Calculated properties

1. SnPbGe2 (P3m1): PET-OMat-S (machine-learned potential) K0 40 GPa
2. ordered Hf0.875Zr0.125O2 (P-1): r2SCAN meta-GGA K0 204 GPa
3. Ba3Pd4Ga4 intermetallic (I-43m): r2SCAN meta-GGA K0 67 GPa
4. Ga11O15N (P1): r2SCAN meta-GGA K0 198 GPa
5. Ba4Sn2Bi5 (P2/m): r2SCAN+rVV10 K0 36 GPa
6. NaB6C6N12H30I (R-3): r2SCAN+rVV10 K0 16 GPa
7. Cu2MnInSe4 (copper manganese indium selenide) (I-42m): r2SCAN meta-GGA K0 61 GPa
8. C3H6NNaO4 (P21/c): r2SCAN+rVV10 K0 26 GPa
9. Fe3CoPdPt intermetallic (P2/m), superlattice with 1/1 periodicity: PET-OMat-S (machine-learned potential) K0 185 GPa
10. Li7N2H (R-3m): r2SCAN+rVV10 K0 41 GPa
11. Mn3CrSe6 (manganese chromium selenide) (R-3): r2SCAN meta-GGA K0 51 GPa
12. LaPd2In intermetallic (P63/mmc): r2SCAN meta-GGA K0 88 GPa
13. Cu9O2(PO4)4(OH)2 (P-1): r2SCAN meta-GGA K0 106 GPa
14. Y4SnBi3 intermetallic (Pm-3m): r2SCAN+rVV10 K0 60 GPa
15. Na4ReN3 (sodium rhenium nitride) (Cc): r2SCAN meta-GGA K0 45 GPa
16. Hf2TaZn (P4/mmm): r2SCAN meta-GGA K0 132 GPa